Calculated properties

rubidium silicofluoride [Fm-3m] by G0W0 from r2SCAN (with r2SCAN's spin-orbit coupling added) => computed least direct gap by G0W0 with spin-orbit coupling 12.66 eV, computed excess of the least direct gap over the band gap by G0W0 with spin-orbit coupling 0.00 eV
potassium metathioborate [C2/c] by DFT-HSE06 => computed band gap 3.63 eV
platinous bromide [C2/m] by r2SCAN+D4 => volume 27.6 Å³ per atom
SrCuSeF [P4/nmm] by r2SCAN+rVV10 => formation energy -2.28 eV per atom
Ruddlesden-Popper dibarium stannate, uniaxially strained by -0.8% along [001] by optB88-vdW => mean electron effective mass 0.37 electron masses
K2PdCl4 [P4/mmm] by r2SCAN+rVV10 => static dielectric constant 4.5
Ga2SeS [P3m1], two-dimensional structure, 2 ML by PBE+D3(BJ) => cleavage energy 0.30 J/m²
Cs2KSb3 [C2] by HSEsol => computed band gap 1.42 eV